DFT results

| Formula | Symmetry | Functional | Colour parameter L* | CIELAB a* | CIE 1976 b* coordinate | CIELAB chroma C* |
|---|---|---|---|---|---|---|
| YCoAl4 | Cmcm | r²SCAN | 79 | -1 | 0.00 | 1 |
| Mg2Ru2Ga | P4/mbm | r²SCAN | 80 | -1 | 12 | 12 |
| Zr3TiC2Se2 | P3m1 | r²SCAN | 70 | 3 | 9 | 9 |
| Nb2RuIr5 | Pbam | r²SCAN | 83 | 0.00 | -3 | 3 |
| SrIrAl2 | R3m | r²SCAN | 80 | 2 | 11 | 11 |
| In14SnBi | P4/mmm | r²SCAN | 95 | 0.00 | 0.00 | 0.00 |
| Cs2AgCuBr4Cl2 | I4/mmm | r²SCAN+U+rVV10 | 50 | -15 | 31 | 34 |
| Hf6CuBi2 | P-62m | r²SCAN | 75 | -1 | 3 | 3 |